Simulation summary

Hf(0001)/rhenium trioxide-type ReO3(110) interface / r2SCAN+rVV10 / interfacial distance 0.61 Å
NiRh2Zn [I-4m2, no. 119] / r²SCAN / real relative permittivity (n² − k²) at 633 nm -9.3 / imaginary part of the dielectric constant at a wavelength of 633 nm 37
rock-salt lead monotelluride / r²SCAN (remark: doubtful) / ⟨ε_∞⟩ 22.75 / directionally averaged long-wavelength refractive index 4.769 [observed: electronic permittivity 33 (approximate value), refractive index 5.64 (infrared)]
PtCuAl2 [Fm-3m, no. 225] / EAM (force field) / lowest q = 0 optical phonon frequency ν_opt (minus sign if imaginary) 119.0 cm^-1
sarrabusite (Pb5Cu(SeO3)4Cl4) / r2SCAN+U / magnitude of m_s(Cu) with SOC 0.72 Bohr magnetons
AgCrSnS3 [Cmcm, no. 63] / r2SCAN and PBEsol+U / largest ω_LO among the polar modes 357 cm^-1
Rb2CuCoCl6 [C2/m, no. 12] / r2SCAN+U / convex hull distance ΔE_hull 19 meV atom⁻¹ / density 3.45 g cm⁻³
TiSn2O6 [P42/mnm, no. 136] / r²SCAN / elastic constant C11 271 GPa / elastic constant C12 183 GPa / elastic constant C13 158 GPa / elastic constant C33 444 GPa / elastic constant C44 107 GPa / elastic constant C66 214 GPa
MgZn2SeTe2 [P3m1, no. 156] / r²SCAN / density 4.806 g cm⁻³ / average nearest-neighbor distance 2.579 Å / a-axis length 4.286 Å / cell length c 10.63 Å / average of the 4 shortest interatomic distances from the Mg site 2.736 Å
Ba4InO [I41/a] / r²SCAN / total magnetic moment per atom 0.15 Bohr magnetons per atom
Heusler LuNi2Sn [Fm-3m] / r²SCAN / ΔE_f -0.48 eV/atom
Cu7Co [Fm-3m, no. 225] / MACE-MPA-0 (machine-learned potential) (remark: not the ground state; without LO-TO splitting) / ω_max(Γ) 243 cm^-1
CdZn3S2Te2 [P3m1, no. 156] / r2SCAN+SOC (remark: doubtful: it includes the strain energy of another functional's geometry) / ΔE_f -0.68 eV/atom
Ca8BiAs5 [I-4, no. 82] / r2SCAN+rVV10 / shortest Ca–As distance 2.93 Å / shortest Ca–Bi distance 3.15 Å
Mg3Cr2O8 [C2221, no. 20] / r2SCAN+U and HSE06 / largest ω_LO among the polar modes 953 cm^-1
Ho7PtI12 [R-3], (10-10) surface, ending in I over I, I, Ho, I, Ho, I, I, Ho and HoPt / r2SCAN+rVV10 / surface energy γ 0.29 J m⁻²
garnet-type Sr3In2Ge3O12 / r²SCAN / convex hull distance ΔE_hull 0.0 meV atom⁻¹ / cohesive energy E_c 5.18 eV/atom / density 5.58 g cm⁻³
Fr2LaInCl6 [Fm-3m, no. 225] / r2SCAN+rVV10 / ⟨q_Bader⟩(Fr) 0.91 e / ⟨q_Bader⟩(La) 2.08 e / ⟨q_Bader⟩(In) 0.81 e / ⟨q_Bader⟩(Cl) -0.78 e
Mn5In3O12 [P1, no. 1] / r2SCAN+U / total magnetic moment per atom 1.00 Bohr magnetons per atom
bismuthinite (bismuth sulphide) / r2SCAN and r2SCAN+rVV10 / largest ω_LO among the polar modes 305 cm^-1
3C-SiC(110) with a WGe2 overlayer / r²SCAN / energy per unit interface area 2.58 J m⁻²
MgZnO2 [Cmmm, no. 65], (001) in-plane biaxial strain of +1% / r²SCAN / E_strain 1.065 meV atom⁻¹ / half-trace of the in-plane stress tensor (compression negative) 1.477 GPa
Nb3InSn [P21/m, no. 11] / r²SCAN / smallest niobium–niobium separation d_min 2.85 Å / shortest Nb–Sn distance 2.93 Å / shortest Nb–In distance 2.95 Å
Zn2TeSe [I-42d], F on Se's site / r2SCAN+rVV10 with HSE06 band edges / transition level ε(+/-) measured from the VBM 1.40 eV / transition level ε(+/-) measured down from the CBM 0.89 eV
Ca2GeSi3 [Imm2, no. 44] / r²SCAN / ΔE_f -0.41 eV/atom
CdMg2OTe2 [C222, no. 21] / HSE / calculated band-gap energy 0.00 eV
BaCaF4 [I41/amd, no. 141] / PET-MAD-S 1.6 (machine-learned potential) / lowest q = 0 optical phonon frequency ν_opt (minus sign if imaginary) 45.73 cm^-1
Ba2HfSe4(100) surface [I4/mmm, no. 139], film thickness 10.2 Å / HSE / average nearest-neighbor distance 2.767 Å / vertical distance between the film's topmost and bottommost nuclei 8.322 Å / minimum atomic pair distance r_min 2.482 Å
Pt3Te4(0001) surface [R3m, no. 160] / r2SCAN+rVV10 / surface energy γ 0.23 J m⁻²
CsLiWO4 [Cc] / r²SCAN / ΔE_f -2.42 eV/atom
Si(110) grown on monoclinic Al2O3(100) / r2SCAN+rVV10 with HSE06 band edges / valence band step from the substrate to the film 3.55 eV / conduction band step from the substrate to the film -1.97 eV [observed: the interface of Si with Al2O3: valence band offset 2.9 eV (in size, film), conduction band offset 2.2 eV (Al2O3's edge is the higher, sample with low 7.0 eV gap)]
ScInF4 [C2/c, no. 15] / r²SCAN / elastic constant C11 58.8 GPa / elastic constant C12 11.2 GPa / elastic constant C13 16.2 GPa / elastic constant C22 43.3 GPa / elastic constant C23 18.5 GPa / elastic constant C33 46.9 GPa